compound; space group; functional; σ_abs/V for a small spherical nanoparticle in water at λ = 400–700 nm [μm²/μm³]; σ_abs/V for a small spherical nanoparticle in water at λ = 700–1350 nm [μm²/μm³]
Sc6CoRu; I4/mmm; r2SCAN; 16; 7.1
Sr2Pt3ZnSi4; P-4m2; r2SCAN; 27; 6.0